Calculated properties

amorphous Al51Mg29Y20 oxynitride with 23% N was studied in r²SCAN+rVV10 (remark: a learned potential made the glass), where its vibrational entropy at 300 K equals 1.89 k_B per atom and its zero-point energy equals 80.4 meV/atom. Si0.9Ba0.1O0.671N0.82 glass was studied in r²SCAN+rVV10 (remark: a learned potential made the glass), where its vibrational entropy at 300 K equals 1.56 k_B per atom and its zero-point energy equals 104 meV/atom. amorphous Zn42Ga30Sn14W14 oxide was studied in r²SCAN+rVV10 (remark: a learned potential made the glass), where its vibrational entropy at 300 K equals 2.55 k_B per atom and its zero-point energy equals 67.2 meV/atom. amorphous Si36Ca35Al29 oxide was studied in r²SCAN+rVV10 (remark: a learned potential made the glass), where its vibrational entropy at 300 K equals 1.96 k_B per atom and its zero-point energy equals 87.1 meV/atom. Within r²SCAN+rVV10, 27.1Al2O3-23.3Na2O-25.6SiO2-24.1ZrO2 glass (mol%) (remark: a learned potential made the glass) is found to have a vibrational entropy at 300 K of 2.15 k_B per atom and a zero-point energy of 80.2 meV/atom. amorphous Hf68Ta32 oxide was studied in r²SCAN+rVV10 (remark: a learned potential made the glass), where its vibrational entropy at 300 K equals 2.41 k_B per atom and its zero-point energy equals 69.6 meV/atom. amorphous In52Sn48 oxide was studied in r²SCAN+rVV10 (remark: a learned potential made the glass), where its vibrational entropy at 300 K equals 2.54 k_B per atom and its zero-point energy equals 64.6 meV/atom. Within r²SCAN+rVV10, Hf0.76Si0.17Al0.07O0.786N0.786 glass (remark: a learned potential made the glass) is found to have a vibrational entropy at 300 K of 2.27 k_B per atom and a zero-point energy of 75.9 meV/atom.